DFT results

| Crystal | Space group | Case | Functional | Remark | Result |
|---|---|---|---|---|---|
| PdNi<sub>5</sub>B<sub>2</sub> | Immm | - | HSE06 | - | V/N 10 Å³ per atom |
| YP<sub>5</sub> | P2<sub>1</sub>/m | holes | HSE06+SOC | - | thermoelectric power (TEP) at 900 K with doping of 1e+19 per cubic centimetre 419 μV K⁻¹; thermoelectric power (TEP) at 900 K with doping of 1e+20 per cubic centimetre 257 μV K⁻¹; thermoelectric power (TEP) at 900 K with doping of 1e+21 per cubic centimetre 118 μV K⁻¹ |
| LiBSe<sub>2</sub> | I-42d | temperature: 300, grain: 20, mass of: Li, mass: 2.0 | Boltzmann equation in r2SCAN+rVV10, with Li's mass set to 2 | - | direction-averaged κ<sub>L</sub> (20 nm grains, 300 K, r²SCAN phonon BTE, one element's mass changed) 3.72 W m-1 K-1 |
| LaRhIn<sub>2</sub> | Cmcm | Fe<sub>Rh</sub> center, sublattice concentration 1/8 | PBEsol | - | electronic density of states near the Fermi level (within about 0.4 eV) 0.476 states/eV per atom |
| TiRuRhAl | F-43m | - | r²SCAN | - | net spin moment 0.0 μB per atom |
| Ti2Ni2InSb | I-42d | - | HSE06+SOC | - | thermoelectric power of the undoped crystal at 300 K with density-of-states scattering -888 μV K⁻¹; thermoelectric power of the undoped crystal at 600 K with density-of-states scattering -458 μV K⁻¹; thermoelectric power of the undoped crystal at 900 K with density-of-states scattering -326 μV K⁻¹ |
| PuNBr | P4/nmm | - | r2SCAN+rVV10 | - | zz component of the N electric-field-gradient tensor in its principal axis system -0.90 ×10²¹ V/m²; quadrupole asymmetry parameter for nitrogen 0.98; magnitude of the N quadrupole coupling constant 0.445 MHz; N NQR frequency ν<sub>NQR</sub> (highest line) 0.443 MHz; zz component of the Br electric-field-gradient tensor in its principal axis system -4.32 ×10²¹ V/m²; quadrupole asymmetry parameter for bromine 0.01 |
| zircon-type LuVO<sub>4</sub> | - | - | PBEsol | - | Hill-averaged shear modulus G<sub>H</sub> 54.86 GPa; isotropic Young's modulus in the Voigt–Reuss–Hill (VRH) scheme 146.4 GPa; c<sub>11</sub> 268.6 GPa; c<sub>12</sub> 56.23 GPa; c<sub>13</sub> 92.94 GPa; c<sub>33</sub> 317.1 GPa |
| KMnCrF<sub>6</sub> | P-31c | - | r2SCAN+U | - | enthalpy of formation -3.1 eV per atom |
| Rh<sub>2</sub>Pt<sub>6</sub>Zn | P4<sub>2</sub>/mnm | - | r²SCAN | - | volume-normalized absorption cross section of a small nanosphere in water (400–700 nm) 12 μm²/μm³; volume-normalized absorption cross section of a small nanosphere in water (700–1350 nm) 2.5 μm²/μm³ |
| hexagonal Re(10-10) on tetragonal Pr<sub>2</sub>O<sub>2</sub>Te(103) | - | - | r2SCAN+rVV10 | this method failed a lab check: work of separation | W<sub>sep</sub> 2.15 J m-2 |
| Y3BiO6 | Cmc21 | - | HSE06 | - | theoretical band gap E<sub>g</sub> 2.7 eV |